First-principles data

Task: estimate the r2SCAN result for a neutral Cu vacancy in CuIr2O6 (P42/mnm) (Cu-rich).
Answer: E_f 2.79 eV

Task: estimate the PBEsol result for a neutral iridium vacancy defect (VIr) (next to 8 Al, 3 Cu and 3 Ir) in IrNi₂CuAl₄ (No. 25) (32-site supercell, all Δμ = 0 relative to the elemental phases).
Answer: E_f 1.57 eV

Q: What does PBEsol give for a neutral Co vacancy (site 1 of 3) in YCo3 (C2/m) (36-atom cell, Y-rich)?
A: The E_f is 1.59 eV.

Q: What does r²SCAN+U give for a neutral magnesium vacancy defect (VMg) in Cu₃MgFe₂O₈ (No. 166) (Mg-rich growth conditions)?
A: The E_f is 7.16 eV.

Task: estimate the HSE06 result for a neutral tellurium antisite on the selenium site (TeSe) (site 3 of 4) in MgZn₂Se₂Te (No. 156) (48-site supercell, all Δμ = 0 relative to the elemental phases) (remark: doubtful: it includes the strain energy of another functional's geometry).
Answer: E_f 0.97 eV

Q: What does r2SCAN give for a neutral nitrogen vacancy defect (Va_N) in V₄Co₂N (No. 227) (N-rich growth conditions)?
A: The E_f is 3.95 eV.

Q: What does PET-MAD-S 1.6 (machine-learned potential) give for a neutral Pt vacancy in PtInF6 (P-1) (32-atom cell, from the pure elements)?
A: The E_f is -0.18 eV.

Task: estimate the r2SCAN result for the neutral lanthanum self-interstitial (Laᵢ) in La₄Pt (No. 87) (25-atom supercell, Pt-rich conditions).
Answer: E_f 0.85 eV

Task: estimate the SevenNet-0 (machine-learned potential) result for the neutral oxygen self-interstitial (Oᵢ) in ordered ZnIn₁.₅Al₀.₅O₄ (No. 166) (28-site supercell, all Δμ = 0 relative to the elemental phases).
Answer: E_f 1.61 eV

Q: What does r2SCAN give for a neutral nitrogen vacancy defect (VN) in YSc₅N₆ (No. 12) (N-rich growth conditions)?
A: The E_f is 2.92 eV.

Task: estimate the SCAN+rVV10 result for a neutral vanadium vacancy defect (Va_V) (site 3 of 7) in V₁₃Mo₃ (No. 38) (32-atom supercell, Mo-rich conditions) (remark: doubtful: it includes the strain energy of another functional's geometry).
Answer: E_f 3.01 eV

Task: estimate the PBEsol result for a neutral mercury antisite on the tin site (HgSn) in Cs₂SnHg₂Te₄ (No. 2) (36-site supercell, all Δμ = 0 relative to the elemental phases).
Answer: E_f 0.69 eV

Q: What does SevenNet-l3i5 (machine-learned potential) give for a neutral Se vacancy (next to 3 Ga and 3 In) in In4GaTe3Se2 (Cm) (30-atom cell, from the pure elements)?
A: The E_f is 1.22 eV.

Task: estimate the HSE06 result for a neutral Zr vacancy (8-fold site) in Zr5Sn3S (P63/mcm) (36-atom cell, from the pure elements) (remark: doubtful: it includes the strain energy of another functional's geometry).
Answer: E_f 2.95 eV

Task: estimate the r2SCAN result for a neutral oxygen vacancy defect (VO) in normal spinel Mg₂SnO₄ (No. 227) (O-rich growth conditions).
Answer: E_f 3.98 eV

Task: estimate the PET-MAD-S 1.6 (machine-learned potential) result for a neutral selenium vacancy defect (VSe) (site 3 of 6) in TaMo₃Se₆Te₂ (No. 8) (24-site supercell, all Δμ = 0 relative to the elemental phases) (remark: doubtful: it includes the strain energy of another functional's geometry).
Answer: E_f 3.37 eV

Task: estimate the r2SCAN result for a neutral iron vacancy defect (VFe) in CrFePt₂ (No. 139) (Fe-rich growth conditions).
Answer: E_f 1.40 eV

Q: What does HSE06 give for a neutral strontium vacancy defect (VSr) (site 1 of 2) in Sr₃TiAl₂O₉ (No. 164) (45-site supercell, all Δμ = 0 relative to the elemental phases) (remark: doubtful: it includes the strain energy of another functional's geometry)?
A: The E_f is 10.95 eV.

Q: What does r2SCAN give for a neutral zirconium vacancy defect (VZr) in Zr₃Si (No. 86) (8g position, fractional coordinates 0.03, 0.57, 0.24, Zr-rich chemical potential)?
A: The E_f is 2.92 eV.

Q: What does r2SCAN give for a neutral nitrogen vacancy defect (VN) in SmNbN₂ (No. 62) (N-rich growth conditions)?
A: The E_f is 3.14 eV.

Q: What does r²SCAN+U give for a neutral fluorine vacancy defect (VF) in MnF₄ (No. 88) (Wyckoff position 16f (0.03, 0.36, 0.8), in the F-rich limit)?
A: The E_f is 1.66 eV.

Task: estimate the PBEsol result for the neutral gold self-interstitial (Auᵢ) in La₂Au₆Al (No. 164) (27-site supercell, all Δμ = 0 relative to the elemental phases).
Answer: E_f 0.99 eV